Computed values

| formula | symmetry | method | result |
|---|---|---|---|
| NaBiSb | P-6m2 | r2SCAN+rVV10 | volume of the unit cell 86.55 Å³; number of atoms in the cell 3; volume per atom 28.85 Å³ |
| Ca₃STe₂ | P3̄m1 | PET-OMAD-S (machine-learned potential) | volume of the unit cell 167.6 Å³; number of atoms in the cell 6 |
| Hg₃S₄Zn | Amm2 | MACE-MPA-0 (machine-learned potential) | volume of the unit cell (16 atoms) 403.6 Å³; volume per atom 25.22 Å³ |
| IrNbSi | F4̄3m | r2SCAN+SOC | volume of the unit cell (Z = 4) 209.1 Å³ |
| AlSb₃₂Sm₁₆Zn₇ | I4̄2m | r2SCAN+rVV10 | volume of the unit cell 3000 Å³; number of atoms in the cell 112 |
| PtTiZn | P4mm | HSE | volume of the unit cell 89.82 Å³; number of atoms in the cell 6 |
| Br₂CdXe₂ | P3̄m1 | r2SCAN+rVV10 | volume of the unit cell (5 atoms) 191.4 Å³; volume per atom 38.27 Å³ |
| Hf4TiW | Amm2 | PET-MAD-S 1.6 (machine-learned potential) | volume of the unit cell 244.6 Å³; number of atoms in the cell 12 |
| CsRb3Zn2O3(O2) | Cm | r²SCAN | volume of the unit cell 437.6 Å³; number of formula units Z 2; volume per atom 19.89 Å³ |
| titanium mononitride | - | GGA-PBEsol | volume of the unit cell (8 atoms) 74.42 Å³ |
| HfLiPbRh | F4̄3m | DFT-LDA | volume of the unit cell (Z = 4) 262.0 Å³ |
| δ-YH2 | Fm-3m | r2SCAN+rVV10 | volume of the unit cell 139.7 Å³; number of formula units Z 4 |
| GaGe₃Lu₃O₁₄Si | C2/m | r²SCAN | volume of the unit cell 449.0 Å³; number of atoms in the cell 44 |
| HfSbS4 | C2/m | vdW-DF2 | volume of the unit cell 308.6 Å³; number of formula units Z 2 |
| GeSn₃Ta₄ | Cmmm | GGA-PBEsol | volume of the unit cell (16 atoms) 298.6 Å³; volume per atom 18.67 Å³ |
| IrCu3 | Pmmm | r2SCAN+SOC | volume of the unit cell (4 atoms) 49.41 Å³ |
| CoGeIrSi | P2₁ | PET-OMAD-S (machine-learned potential) | volume of the unit cell (Z = 2) 100.6 Å³ |
| CrGa₂Ir₂NiTi₂ | P4̄m2 | BEEF-vdW | volume of the unit cell 112.3 Å³; number of formula units Z 1; volume per atom 14.03 Å³ |
| CHfSeZr | P6̄m2 | r²SCAN | volume of the unit cell 129.4 Å³; number of formula units Z 2 |
| CaHfRb₂Se₄ | C2/m | PET-MAD-S 1.6 (machine-learned potential) | volume of the unit cell 466.4 Å³; number of formula units Z 2 |
| As₂BiCs₃F₁₈ | P3̄ | DFT-LDA | volume of the unit cell 376.2 Å³; number of atoms in the cell 24 |
| CsHgSbTe₃ | Pmn2₁ | r²SCAN | volume of the unit cell 1035 Å³; number of formula units Z 4 |
| Cu4Co3AlO8 | P2/m | r2SCAN+U | volume of the unit cell 157.8 Å³; number of formula units Z 1 |
| Mg3Mn4O7 | Immm | rigid-ion Morse (force field) | volume of the unit cell (28 atoms) 289.2 Å³; volume per atom 10.33 Å³ |